Computed values

Cu2Rb2Se4Ti [Ibam] was studied in r2SCAN+rVV10, where its conventional cell volume equals 901.4 Å³ and its number of atoms in the cell equals 36. Cs5AuSn4 [Cc] was studied in r2SCAN, where its conventional cell volume equals 2112 Å³ and its number of formula units Z equals 4. Within r2SCAN, La2S3 [C2/m] is found to have a conventional cell volume of 635.0 Å³ and a number of atoms in the cell of 20. Within PET-OMat-S (machine-learned potential), Al4Co3Ru [P4/mmm] is found to have a conventional cell volume (8 atoms) of 97.08 Å³. Ge4IrNiZr2 [Pm] was studied in PBEsol, where its conventional cell volume (Z = 1) equals 135.0 Å³ and its volume per atom equals 16.88 Å³. Within PET-OMAD-S (machine-learned potential), Ga4Ti2Zr [I4/mmm] is found to have a conventional cell volume (Z = 2) of 226.7 Å³. Within PBE, Pt2GeSi [Pmc21] is found to have a conventional cell volume of 129.3 Å³, a number of formula units Z of 2 and a volume per atom of 16.16 Å³. Within PBEsol, CaF6Te [C2/m] (remark: doubtful: two programs disagree under PBEsol) is found to have a conventional cell volume (Z = 2) of 318.4 Å³. Ag2PbS3 [Cmc21] was studied in AM05, where its conventional cell volume equals 597.5 Å³ and its number of formula units Z equals 4. rocksalt EuO was studied in r2SCAN+rVV10, where its conventional cell volume (Z = 4) equals 126.5 Å³ and its volume per atom equals 15.81 Å³. Within PBE, hcp Cu is found to have a conventional cell volume (2 atoms) of 24.02 Å³ and a volume per atom of 12.01 Å³. Cl2CuH4O4Pb2 [P4mm] was studied in SevenNet-0 (machine-learned potential), where its conventional cell volume equals 198.4 Å³ and its number of atoms in the cell equals 13. Within r2SCAN+rVV10, As5Mo3 [C2/m] is found to have a conventional cell volume (Z = 4) of 538.2 Å³ and a volume per atom of 16.82 Å³. TaWMoS6 [Cm] was studied in r2SCAN+rVV10, where its conventional cell volume (18 atoms) equals 331.4 Å³. Within PBEsol, BLiS4Si [I-4] is found to have a conventional cell volume of 251.7 Å³ and a number of formula units Z of 2. Within r2SCAN, Tb2Rh3Ge5 [Ibam] is found to have a conventional cell volume (40 atoms) of 708.8 Å³. Within LAK, Li2O6SnW [R3] is found to have a conventional cell volume (hexagonal axes, 30 atoms) of 316.1 Å³. Within r2SCAN, BaCa3S4 [Cmmm] is found to have a conventional cell volume of 411.2 Å³ and a number of atoms in the cell of 16. Within r2SCAN, Ge2O6Si [P42/mnm] is found to have a conventional cell volume (18 atoms) of 158.0 Å³. C6Hf6MoN2Ti [Imm2] was studied in MS-PBEl, where its conventional cell volume equals 373.2 Å³ and its number of formula units Z equals 2. Cl5FK2Tc [I4mm] was studied in r2SCAN+SOC, where its conventional cell volume (Z = 2) equals 446.8 Å³ and its volume per atom equals 24.82 Å³. Se3W [Pm-3m] was studied in r2SCAN, where its conventional cell volume (Z = 1) equals 118.8 Å³ and its volume per atom equals 29.69 Å³. Li3CdTi4Al4Ga4 [Fmm2] was studied in PBEsol, where its conventional cell volume equals 981.2 Å³ and its number of formula units Z equals 4. AgK2P [Cmcm] was studied in r2SCAN+rVV10, where its conventional cell volume equals 438.7 Å³ and its number of atoms in the cell equals 16. Within r2SCAN, AuHSr [P-6m2] is found to have a conventional cell volume of 66.75 Å³, a number of formula units Z of 1 and a volume per atom of 22.25 Å³. SiW2 [I4/mcm] was studied in r2SCAN-L, where its conventional cell volume equals 174.4 Å³ and its number of atoms in the cell equals 12. Within PET-OMat-S+D3(BJ) (machine-learned potential), 4H-SZn [P63mc] is found to have a conventional cell volume (Z = 4) of 155.7 Å³ and a volume per atom of 19.47 Å³. Within HSE03, Cd2Pb2AsP2Sb [C2] is found to have a conventional cell volume (16 atoms) of 479.6 Å³ and a volume per atom of 29.98 Å³. ZrWN2 [P-3m1] was studied in PBEsol, where its conventional cell volume equals 43.55 Å³ and its number of atoms in the cell equals 4. Within r2SCAN, C3NTaWZr2 [P3m1] is found to have a conventional cell volume (8 atoms) of 92.00 Å³ and a volume per atom of 11.50 Å³. Within PET-OMAD-S (machine-learned potential), CMoSi2WY2 [Cm] is found to have a conventional cell volume (Z = 2) of 239.8 Å³. CoO2Zn [Cm] was studied in PET-OMat-S (machine-learned potential), where its conventional cell volume equals 98.68 Å³, its number of atoms in the cell equals 8 and its volume per atom equals 12.34 Å³.